DFT results

| formula | symmetry | case | method | remark | result |
|---|---|---|---|---|---|
| (N2H5)(N5) | P21/c | - | r2SCAN+rVV10 | - | computed bandgap energy 5.32 eV |
| Ir1 Ru1 Sn1 Zn1 | F-43m | - | r2SCAN meta-GGA | - | G-modulus 98.3 GPa; E-modulus 256 GPa; Poisson's coefficient ν 0.30; crystal density 13.2 g/cm3; bulk modulus 217 GPa; universal anisotropic index 0.07 |
| Cu2S | P43212, no. 96 | Er replacing Cu, at the chemical potential limit most favorable to the defect | r2SCAN with HSE06 band edges | further charges may be stable | formation energy for EF in the middle of the band gap 2.77 eV |
| ordered InAs0.875Sb0.125 | P-4m2 | - | HISS+SOC | - | atomic volume 28.6 Å^3/atom |